1. 2H-AlN, substitutional Ge on the Al site paired with substitutional Mg on the Al site: hybrid DFT (HSE06) binding energy (positive if they attract) (Ge_Al(+1) + Mg_Al(0) → Ge_Al–Mg_Al(+1)) 0.13 eV, binding energy (positive if they attract) (Ge_Al(+1) + Mg_Al(-1) → Ge_Al–Mg_Al(0)) 0.59 eV, binding energy (positive if they attract) (Ge_Al(-1) + Mg_Al(-1) → Ge_Al–Mg_Al(-2)) -0.28 eV
2. K1 Pt2 Se3 [R-3m, No. 166], for T = 600 K: r2SCAN+rVV10 cubic forces at classical thermal displacements percent of harmonic 25, four phonon percent of heat carrying phonons scattering 18, tunnelling percent of conductivity 8